formula  space group  system  functional  remark  result
ordered In0.5Al0.5P0.5Sb0.5  P21/m  neutral P antisite on the Sb site (P_Sb), cell size N_atoms = 32  HSEsol  -  electronic DOS in a window of about ±0.4 eV centered on the Fermi energy 0.205 states/eV per atom
Cs2Sb  Pnma  -  r2SCAN, corrected for spin-orbit coupling  -  formation energy -0.59 eV atom⁻¹
Gd6IrO12  R-3  at 600 K  r²SCAN  -  100 × F_cubic/F_harmonic at classical thermal displacements 20; percent 4-phonon contribution to τ⁻¹ of heat-carrying phonons 11; off-diagonal contribution to lattice thermal conductivity in percent 22
ordered CuGa0.5Al0.5O2  P-3m1  Cu antisite on the Ga site (Cu_Ga), at the chemical potential limit most favorable to the defect  r2SCAN with HSE06 band edges  -  charge-state -1 formation energy (E_F at the VB maximum) 1.77 eV; charge-state -2 formation energy (E_F at the VB maximum) 4.66 eV
Na2Ca3Ta2O9  R32  -  r²SCAN  -  m_n* parallel to the (001) plane 0.98 m0; electron effective mass m_e* along the c direction 0.72 m0
B6P2AsSb3  P3m1  -  PET-MAD-S 1.6 (machine-learned potential)  -  softest optical mode frequency at q = 0 (negative if unstable) 64.79 cm-1
Ga4Au2Y  Pnma  -  r²SCAN  -  volume per atom 18.4 Å^3/atom
Rb2CaThO4  P2/m  -  r2SCAN with spin–orbit coupling  -  VB spin splitting 0.00 meV; valence-band linear Rashba/Dresselhaus spin-splitting coefficient 0.00 eV Å; conduction-band spin splitting Δ_c 0.00 meV; coefficient α of the linear-in-k spin splitting in the conduction band 0.00 eV Å
RuSbO4  I41md  -  LAK  -  volume per atom 11.6 Å^3/atom
Cu2SO4  Fddd  -  r2SCAN+rVV10  -  elastic stiffness constant C11 54.2 GPa; elastic stiffness constant C12 73.7 GPa; elastic stiffness constant C13 40.2 GPa; elastic stiffness constant C22 380 GPa; elastic stiffness constant C23 72.7 GPa; elastic stiffness constant C33 62.1 GPa
Sr2NiPdS4  C2/m  on the lattice of Sr2NiPdSe4  PBEsol  -  calculated band-gap energy 0.24 eV
GaMnInF6  P312  ε_biax = +3% in the (0001) plane  PBEsol0  -  magnetic moment 0.56 μB per atom
CoMo5Nb6  Immm  -  r²SCAN  -  Nb 4d orbital occupancy per atom 4.2; occupied Nb 4d band center relative to the Fermi level -2.27 eV; Mo 4d orbital occupancy per atom 5.3; occupied Mo 4d band center relative to the Fermi level -2.12 eV; Co 3d orbital occupancy per atom 7.7; occupied Co 3d band center relative to the Fermi level -2.36 eV
AlW  P4/mmm  with the lattice vectors of TiAl  HSEsol  -  softest optical mode frequency at q = 0 (negative if unstable) 196.6 cm-1
In0.25Ga0.75P/Ge heterojunction, coherently strained to (110)-oriented Ge  -  -  HSE06 with spin–orbit coupling  this method failed a lab check: barrier for electrons  barrier height for electrons going from In0.25Ga0.75P to Ge -0.232 eV
Nb2Cu3N3S  P1  -  r2SCAN+rVV10  -  calculated density 6.95 g cm⁻³; formation energy ΔE_cp relative to the most competing phases 87 meV/atom; cohesive energy per atom 5.48 eV atom⁻¹; DOS at E_F 0.24 per eV per atom